| compound | symmetry | system | functional | κL [W/m·K] | monoisotopic lattice thermal conductivity [W/m·K] | polycrystalline lattice thermal conductivity (100 nm grain size) [W/m·K] | phonon thermal diffusivity Dph [mm²/s] | constant-volume heat capacity [MJ/(m³ K)] | heat-capacity-weighted anharmonic linewidth (% of frequency) |
|---|---|---|---|---|---|---|---|---|---|
| Zn2TeSe | P-4m2, No. 115 | T = 300 K | r2SCAN+rVV10 | 13 | 14 | 6.1 | 8.3 | 1.57 | 1.1 |